PdBiSe [P213] | r2SCAN | mean density of states in a window of roughly ±0.4 eV centred on EF: 0.397 states/eV per atom
AcHg2Al2 [P4/nmm, no. 129] | r2SCAN | 6d-projected local density of states at the Fermi level per eV per actinium atom: 0.51 | 5f-projected local density of states at the Fermi level per eV per actinium atom: 0.11 | 5d-projected local density of states at the Fermi level per eV per mercury atom: 0.026 | 3p-projected local density of states at the Fermi level per eV per aluminum atom: 0.29
Fr2BeSe2 [Ibam, no. 72], copper-on-beryllium substitution (CuBe), sublattice concentration 1/6 | r2SCAN | substitution energy E_sub: 1.59 eV
glassy Ni56Y36Si8 | r2SCAN (remark: a learned potential made the glass; this method failed its lab check) | total thermal conductivity at 300 K: 4.44 W/mK | ke (T = 300 K): 3.91 W/mK | lattice thermal conductivity κL at 300 K: 0.53 W/mK
In2GaAlSb2P2 [P1] | TASK | calculated bandgap: 1.50 eV
C24H36N2O6 [P-1, no. 2] | r²SCAN+rVV10 | electron effective mass at 8° from the c axis: 1.9 m₀ | electron effective mass along an axis tilted 14 degrees from [1−10]: 4.4 m₀ | electron effective mass along an axis tilted 10 degrees from [110]: 42 m₀
C14 Laves phase ThMn2 | r2SCAN | product of resistivity and electron mean free path along the least favourable axis: 19.8 ×10⁻¹⁶ Ω m² | spin polarisation of the current: -5 %
P3121 Te(10-10) on Pnnm RuSb2(010) | r²SCAN+rVV10 | ideal work of separation (W_sep): 0.82 J/m^2 | shortest interfacial contact distance: 2.60 Å | interfacial dipole shift: -0.35 eV
Sc3CoGa3Si2 [P-62m] | r2SCAN | Im ε_inter at ħω = 0.5 eV: 19 | Im ε_inter at ħω = 0.75 eV: 8.8 | Im ε_inter at ħω = 1 eV: 20 | Im ε_inter at ħω = 1.25 eV: 20 | Im ε_inter at ħω = 1.5 eV: 24 | Im ε_inter at ħω = 2 eV: 23
Ag5NpCl12 [P-1, no. 2] | r²SCAN+rVV10 | nearest-neighbour Ag–Cl distance: 2.47 Å | nearest-neighbour Np–Cl distance: 2.62 Å
AgAuZnGa [F-43m, no. 216] | r2SCAN | mean net atomic charge of Ag from Bader analysis: -0.10 e | mean net atomic charge of Au from Bader analysis: -0.83 e | mean net atomic charge of Zn from Bader analysis: 0.50 e | mean net atomic charge of Ga from Bader analysis: 0.43 e
hexagonal TbH3O3(0001) surface [P6_3/m, no. 176], 7.0 Å thick | HSE06 | net magnetic moment μ: 0.86 μ_B/atom
CoAl3 [Pnma, no. 62] | r2SCAN | unscreened intraband plasma energy: 2.78 eV | lowest unscreened intraband plasma energy over electric-field directions: 2.50 eV | energy of the lowest plasmon mode: 17.91 eV | solar energy absorption of an opaque layer: 49 % | luminous transmittance T_lum for a 10 nm thin film: 23 % | hyperbolic window width: 0.00 eV
ScSi4B18C [C2/m] | r2SCAN | bulk elastic modulus: 184 GPa
Y4ZnS3 [I4/mmm] | r2SCAN | nearest-neighbour Y–S distance: 2.77 Å | nearest-neighbour Y–Zn distance: 2.81 Å
hexagonal Al4SiC4, boron-on-carbon substitution (BC), Wyckoff site 2b, x = 1/3, y = 2/3, z = 0.21 | r²SCAN with HSE06 band edges (remark: further charges may be stable) | unpaired electron count at charge 0: 1 | unpaired electron count at charge -1: 0.00
Cu2Pd3O8 [C2/m, no. 12] | r2SCAN | electron density-of-states effective mass: 8.0 m₀ | effective DOS Nc (T = 300 K): 5.6e+20 per cm³ | ΔE to next CB (same spin): 0.40 eV | hole effective mass mh*: 3.5 m₀ | density-of-states mass md* for holes: 4.3 m₀ | effective density of states at the valence band edge at 300 K: 2.2e+20 per cm³
GaGeSb [P-3m1, no. 164] | r²SCAN+rVV10 | Ga-projected ⟨ωph⟩: 169 cm⁻¹ | Ge-projected ⟨ωph⟩: 170 cm⁻¹ | Sb-projected ⟨ωph⟩: 132 cm⁻¹
Ba3PdAl10O20 [C2/m, no. 12] | r2SCAN | maximum phonon frequency: 989 cm⁻¹ | highest zone-center longitudinal optical phonon frequency: 985 cm⁻¹ | average phonon frequency: 439 cm⁻¹ | TD derived from the average phonon frequency: 843 K | largest gap in the phonon spectrum: 0 cm⁻¹ | zero-point energy: 81.7 meV atom⁻¹
Mg2NbCu3 [P4/mmm, no. 123] | HSE06 | formation energy from the elements: 0.01 eV per atom
La5Ni2Sn [I4/mcm, no. 140] | r2SCAN | electronic density of states at the Fermi level N(EF): 0.87 per eV per atom
LiCa2AgCl6 [R3, no. 146] | r²SCAN+D4 | lowest ω_opt(Γ) (< 0 if imaginary): 52.77 cm⁻¹ | average electronic part of the relative permittivity: 2.949 | isotropically averaged refractive index n(λ → ∞): 1.717 | Δn (ne − no): -0.008
Ta2V3Ge [R-3m] | r2SCAN | CIE 1976 lightness: 81 | colour parameter a*: -3 | CIELAB b* (+ yellow, − blue): 5 | chroma in the CIE L*a*b* colour space: 6
Ba2GeP2 [P2_1/c, no. 14] | HSE06+SOC | undoped electrical conductivity over relaxation time at 600 K: 0.00083 ×10¹⁸ per Ω m s | undoped electrical conductivity over relaxation time at 900 K: 0.032 ×10¹⁸ per Ω m s
CsCu3O2 [P-3m1, no. 164] | r2SCAN | vibrational free energy F_vib at T = 50 K: 45 meV atom⁻¹ | vibrational free energy F_vib at T = 100 K: 39 meV atom⁻¹ | vibrational free energy F_vib at T = 200 K: 18 meV atom⁻¹ | vibrational free energy F_vib at T = 298 K: -12 meV atom⁻¹ | vibrational free energy F_vib at T = 600 K: -144 meV atom⁻¹ | vibrational free energy F_vib at T = 1000 K: -377 meV atom⁻¹
LaSiTe3 [P2_1/c, no. 14] | r²SCAN+rVV10 | C11: 51.4 GPa | C12: 30.6 GPa | C13: 24.3 GPa | C22: 62.0 GPa | C23: 36.9 GPa | C33: 58.2 GPa
Hf2Ni3Cu3 [R32] | MACE-MPA-0 (machine-learned potential) | Voigt–Reuss–Hill shear modulus: 29.54 GPa | E_VRH: 83.14 GPa | elastic stiffness c11: 179.7 GPa | elastic stiffness c12: 115.3 GPa | elastic stiffness c13: 142.9 GPa | elastic stiffness c33: 206.9 GPa
alpha-BaZn2As2 [Pnma], (101) surface, ending in As over Zn, from the bulk band edges | r2SCAN | conduction band minimum below the vacuum level: 3.62 eV
71Al2O3-29Nb2O5 glass (mol%) | r²SCAN+rVV10 (remark: a learned potential made the glass) | k_min(300 K) in the Cahill-Pohl model: 1.3 W/mK | Cahill–Pohl κ_min in the high-temperature limit: 1.6 W/mK | longitudinal sound velocity: 6.85 km s⁻¹ | transverse acoustic velocity: 3.78 km s⁻¹
ZrSnS2Te2 [P3m1, no. 156], +1.5% uniaxial strain parallel to [11-20] | rVV10 | average transverse strain: -0.584 %
Rb4MoF10 [Cm] | r2SCAN | energy above the convex hull: 5 meV atom⁻¹ | crystal binding energy relative to isolated atoms: 4.01 eV per atom | calculated density: 3.61 g/cm3
BaAg2Al [P63/mmc] | r2SCAN | electric field gradient Vzz at Al: 2.26 ×10²¹ V/m² | EFG asymmetry (Al): 0.00 | size of the Al NMR quadrupolar coupling CQ: 8.00 MHz | position of the highest-frequency peak in the aluminum NQR spectrum: 2.40 MHz